Simulation summary

compound, space group, theory, net magnetic moment per f.u. [μ_B]
AcCoPb2, Cmcm, PBEsol, 0.00